DFT results

* Li₂CaMg₁₀ (Fmmm): DFT-r2SCAN reflectance (λ = 450 nm) 82 %, reflectance (λ = 550 nm) 82 %, reflectance (λ = 633 nm) 82 %, reflectance (λ = 650 nm) 82 %
* KIrIn3 (Pm-3m): DFT-r2SCAN reflectance (λ = 450 nm) 48 %, reflectance (λ = 550 nm) 45 %, reflectance (λ = 633 nm) 44 %, reflectance (λ = 650 nm) 43 %
* SrCuZn (P6̄m2): DFT-r2SCAN reflectance (λ = 450 nm) 66 %, reflectance (λ = 550 nm) 66 %, reflectance (λ = 633 nm) 64 %, reflectance (λ = 650 nm) 64 %
* CaMg₅Ga₂ (Immm): DFT-r2SCAN reflectance (λ = 450 nm) 69 %, reflectance (λ = 550 nm) 67 %, reflectance (λ = 633 nm) 67 %, reflectance (λ = 650 nm) 67 %